Simulation summary

r²SCAN gives BaAu3Ge (space group P4/nmm) an interband ε2 (3 eV) of 10 and an interband ε2 (5 eV) of 5.2. r²SCAN gives Cr2MnFe (space group F-43m) an interband ε2 (0.5 eV) of 23, an interband ε2 (0.75 eV) of 33, an interband ε2 (1 eV) of 22, an interband ε2 (1.25 eV) of 30, an interband ε2 (1.5 eV) of 19 and an interband ε2 (2 eV) of 23. r²SCAN predicts that Lu3HgN (space group Pm-3m) has an interband ε2 (3 eV) of 12 and an interband ε2 (5 eV) of 6.9. r²SCAN gives Pd2AuGa8 (space group C2/m) an interband ε2 (3 eV) of 16 and an interband ε2 (5 eV) of 6.0. r²SCAN gives ScCoSi2 (space group Immm) an interband ε2 (3 eV) of 17 and an interband ε2 (5 eV) of 11. r²SCAN gives Y3Pd2In (space group P4/mmm) an interband ε2 (3 eV) of 8.7 and an interband ε2 (5 eV) of 8.9. r²SCAN predicts that Ba2PdTaO6 (space group Fm-3m) has an interband ε2 (3 eV) of 1.4 and an interband ε2 (5 eV) of 3.5. r²SCAN predicts that MoB3 (space group R-3m) has an interband ε2 (0.5 eV) of 19, an interband ε2 (0.75 eV) of 15, an interband ε2 (1 eV) of 14, an interband ε2 (1.25 eV) of 16, an interband ε2 (1.5 eV) of 17 and an interband ε2 (2 eV) of 14.